First-principles data

PbMn(SO4)2 (P43212) by r2SCAN+U => absolute local spin moment on Mn including SOC 4.30 μB
monoclinic Ni2Pt3O8 (#12) by r2SCAN+U => absolute local spin moment on Ni including SOC 1.65 μB